Computed values

## Al2 Si1 Sn1 Sr1 (P3m1, No. 156)
HSE06 hybrid DFT results
computed E_g^SOC: 0.00 eV

## Mo3 N1 Pd1 Pt1 (P213, No. 198)
r2SCAN meta-GGA results
computed E_g^SOC: 0.00 eV

## As3 Cu1 Sn2 (Cc, No. 9)
HSE06 hybrid DFT results
computed E_g^SOC: 0.00 eV

## Cu3 Ge4 Pt1 Y2 (P-4m2, No. 115)
r2SCAN meta-GGA results
computed E_g^SOC: 0.00 eV

## I4 Mg1 Pu1 (P2/m, No. 10)
r²SCAN+rVV10 results
computed E_g^SOC: 0.00 eV

## SrPrEuNbO6 (P-1)
HSE06 hybrid DFT results
remark: 4f levels left out
computed E_g^SOC: 1.37 eV

## As4 Ni2 Pt2 Ti3 (Pm, No. 6)
HSE06 hybrid DFT results
computed E_g^SOC: 0.00 eV

## Bi1 Mg1 Zr1 (P4/nmm, No. 129)
r2SCAN meta-GGA results
computed E_g^SOC: 0.00 eV

## Bi1 Se5 Y5 (C2/m, No. 12)
HSE06 hybrid DFT results
computed E_g^SOC: 0.00 eV

## Bi3 Ga1 Zr2 (P-4m2, No. 115)
r2SCAN meta-GGA results
computed E_g^SOC: 0.00 eV

## Au1 Bi2 Cu1 Eu2 (P3m1, No. 156)
r²SCAN+rVV10 results
computed E_g^SOC: 0.00 eV

## Sr8IrAg2 (C2/m)
r²SCAN+rVV10 results
computed E_g^SOC: 0.00 eV

## CuCrSnTe4 (Imma)
r²SCAN+rVV10 results
computed E_g^SOC: 0.00 eV

## Au5 Rh1 Zn8 (I-4, No. 82)
r2SCAN meta-GGA results
computed E_g^SOC: 0.00 eV

## W(Te1−xSx)2 (x = 0.0665) (P63/mmc, No. 194), random-alloy phase
HSE06 hybrid DFT results
computed E_g^SOC: 1.09 eV
computed smallest direct band-gap energy E_g,dir: 1.40 eV
computed E_g bowing factor: 0.46 eV

## Al2 Pt9 Sn1 (P4/mmm, No. 123)
r2SCAN meta-GGA results
computed E_g^SOC: 0.00 eV